First-principles data

We ran PBE on orthorhombic HfWSbP (space group #44) and found that its volume of the conventional unit cell is 151.2 Å³ and its number of formula units Z is 2. When trigonal ordered CdSe0.5Te0.5 (space group #156) is calculated with PET-MAD-S 1.6 (machine-learned potential), the volume of the conventional unit cell is 128.2 Å³, the number of atoms in the cell is 4 and the volume per atom is 32.05 Å³.